Cd<sub>3</sub>HgZn<sub>2</sub>Te<sub>5</sub>Se (Cm); optPBE-vdW; energy of mixing from Cd3HgZn2Te6 and Cd3HgZn2Se6 in the Cm structure: 6.533 meV/atom